Simulation summary

Ga3AlBAs5 (space group R3m) by PET-MAD-S 1.6 (machine-learned potential) => lowest optical phonon frequency at Γ (imaginary shown as negative) 50.53 cm⁻¹
moncheite (platinum ditelluride), under +2.25% shear between [1-100] and [11-20] by HSEsol => lowest optical phonon frequency at Γ (imaginary shown as negative) 112.2 cm⁻¹
ordered Mg0.5Cd0.5Se0.75Te0.25 (space group Pm) by SG4 => lowest optical phonon frequency at Γ (imaginary shown as negative) 25.15 cm⁻¹
MoNbAl2 (space group P4/mmm) by PBEsol => lowest optical phonon frequency at Γ (imaginary shown as negative) 208.0 cm⁻¹
K2RbBiF6 (space group R3), (11-20) plane strained biaxially by +2% by PBEsol => lowest optical phonon frequency at Γ (imaginary shown as negative) 74.48 cm⁻¹, average ε∞ 2.174, directionally averaged long-wavelength refractive index 1.474
GeSi10C (space group P3m1) by SOGGA => lowest optical phonon frequency at Γ (imaginary shown as negative) 60.02 cm⁻¹
Rh2Cu5 (space group C2/c) by PET-OMat-S (machine-learned potential) => lowest optical phonon frequency at Γ (imaginary shown as negative) 91.46 cm⁻¹
TaZn2 (space group I4/mmm) by PBEsol => lowest optical phonon frequency at Γ (imaginary shown as negative) 132.6 cm⁻¹, phonon contribution to the basal-plane electrical resistivity at 300 K 7.469 micro-ohm cm, phonon contribution to the c-axis resistivity at 300 K 28.07 micro-ohm cm, λ 0.262, electronic mean free path ℓ at 300 K 14.49 nm
Ta2Al (space group I4/mmm) by r2SCAN => lowest optical phonon frequency at Γ (imaginary shown as negative) 145.4 cm⁻¹
Ba2V2Se2OF2 (space group I4/mmm), uniaxial [100] strain of -1.5% by PBEsol (remark: not the ground state; doubtful) => lowest optical phonon frequency at Γ (imaginary shown as negative) -122.2 cm⁻¹
ordered Cd0.2Zn0.8Se0.4Te0.6 (space group R3m), uniaxial [1-100] strain of -1% by PBEsol => lowest optical phonon frequency at Γ (imaginary shown as negative) 24.63 cm⁻¹
CIN (space group R3m) by r²SCAN+D3(BJ) => lowest optical phonon frequency at Γ (imaginary shown as negative) 140.2 cm⁻¹
HfSi6C2Ge5 (space group R3m) by MACE-MPA-0 (machine-learned potential) => lowest optical phonon frequency at Γ (imaginary shown as negative) 28.86 cm⁻¹
Hf2ZnN (space group R-3m), -1.2% biaxial strain in the (0001) plane by HSE06 => lowest optical phonon frequency at Γ (imaginary shown as negative) 117.3 cm⁻¹
Ag2InBSe4 (space group I-4) by PET-OMAD-S (machine-learned potential) => lowest optical phonon frequency at Γ (imaginary shown as negative) 26.78 cm⁻¹, direction-averaged lattice contribution to the thermal conductivity at 300 K 0.877 W/m·K, κph(300 K) perpendicular to the c axis 0.916 W/m·K, κL,c(300 K) 0.798 W/m·K, average lattice thermal conductivity of the isotopically pure crystal at 300 K 0.883 W/m·K
La6Sn3O2 (space group I4/mmm) by MACE-MPA-0 (machine-learned potential) => lowest optical phonon frequency at Γ (imaginary shown as negative) 35.09 cm⁻¹